K4HI3 in Pm-3m, #221 / AM05 / unit cell volume (Z = 1) 339.2 Å³
BaSr7Ga4Nb4O24 in P-4, #81 / PBE0 / unit-cell volume 492.4 Å³ / number of formula units Z 1
In2SbBi in I-42d / r²SCAN+SOC / volume of the conventional unit cell 592.0 Å³ / number of atoms in the cell 16 / volume per atom 37.00 Å³
Be5Pt in F-43m / SevenNet-l3i5 (machine-learned potential) / cell volume V 213.6 Å³ / number of formula units Z 4 / volume per atom 8.899 Å³
Sc2AgSi2 in P4/mbm, #127 / DFT (PBEsol) / volume of the conventional unit cell (10 atoms) 172.9 Å³
Cs2LiYBr6 in Fm-3m / r²SCAN+rVV10 / unit cell volume 1317 Å³ / number of formula units Z 4 / volume per atom 32.93 Å³
L12 CoNi3 in Pm-3m, #221 / DFT (PBE) / unit cell volume (4 atoms) 43.60 Å³
Li3Ba2NbN4 in C2/c, #15 / DFT (r2SCAN) / cell volume 615.8 Å³ / number of formula units Z 4 / volume per atom 15.40 Å³
NaIn3Se3 in Pnnm, #58 / r²SCAN+rVV10 / unit-cell volume 747.9 Å³ / number of atoms in the cell 28 / volume per atom 26.71 Å³
CaInNH2 in P-6m2 / vdW-DF-cx / unit-cell volume 99.86 Å³ / number of atoms in the cell 5
Ti5Co4Al in P4/mmm / PET-OMat-S (machine-learned potential) / cell volume (10 atoms) 138.6 Å³
YGeSi in Cmcm, #63 / DFT (r2SCAN) / unit cell volume 250.8 Å³ / number of atoms in the cell 12
Y2AuZn16 in R3m / DFT (r2SCAN) / unit cell volume (hexagonal axes, Z = 3) 890.9 Å³ / volume per atom 15.63 Å³
Rb2CuHCl6 in I4/mmm / r²SCAN+rVV10 / unit cell volume 482.0 Å³ / number of atoms in the cell 20 / volume per atom 24.10 Å³
ZrSnO4 in C2/c, #15 / DFT (r2SCAN) / volume of the conventional unit cell (24 atoms) 276.0 Å³
Co2NiAl3 in P4/mmm, #123 / hybrid DFT (HSE06) / unit cell volume (Z = 1) 68.09 Å³
BaFe2OS2 in Pmmn, #59 / DFT (PBEsol) / conventional cell volume (Z = 2) 236.1 Å³ / volume per atom 19.68 Å³
Cu7Co in Fm-3m, #225 / hybrid DFT (HSE06) (remark: not the ground state) / unit cell volume (32 atoms) 387.4 Å³ / volume per atom 12.11 Å³
Ta2Ti4SnPb in C2, #5 / DFT (PBEsol) / volume of the unit cell 573.5 Å³ / number of formula units Z 4 / volume per atom 17.92 Å³
HfZrSi2S2 in P4mm, #99 / DFT (PBEsol) / conventional cell volume 98.46 Å³ / number of formula units Z 1
LaAlSi in I41md, #109 / DFT (r2SCAN) / unit-cell volume 275.8 Å³ / number of atoms in the cell 12 / volume per atom 22.98 Å³
WTi5Al2 in P-4m2, #115 / HSEsol (remark: doubtful) / conventional cell volume (Z = 1) 128.7 Å³ / volume per atom 16.08 Å³
Y2NiPtSb2 in P-4m2, #115 / DFT (PBE) / cell volume V 137.3 Å³ / number of formula units Z 1
Ba3CoO4 in P21/m, #11 / r²SCAN+U / unit cell volume (Z = 2) 309.8 Å³
Y2SnSiO7 in Cm, #8 / MACE-MPA-0 (machine-learned potential) / conventional cell volume 324.9 Å³ / number of atoms in the cell 22 / volume per atom 14.77 Å³
Mg(ClO4)(O2) in F222 / DFT (r2SCAN) / volume of the conventional unit cell (32 atoms) 369.0 Å³
CdZn5S3Te3 in P3m1, #156 / PET-OMAD-S (machine-learned potential) / cell volume V (Z = 1) 292.3 Å³
wurtzite MgO in P63mc, #186 / PBE+D3(BJ) / unit cell volume (4 atoms) 48.77 Å³
AlC2N3Te in Pmmn, #59 / r²SCAN+rVV10 / conventional cell volume (14 atoms) 265.3 Å³ / volume per atom 18.95 Å³
Pd2Au4InSn7 in P1, #1 / DFT (PBEsol) / volume of the conventional unit cell 315.0 Å³ / number of atoms in the cell 14
epsilon-FeSi in P213, #198 / DFT (PBE) / unit cell volume (8 atoms) 88.95 Å³ / volume per atom 11.12 Å³
Al2ScZn in F-43m, #216 / DFT (LDA) / volume of the unit cell (16 atoms) 259.5 Å³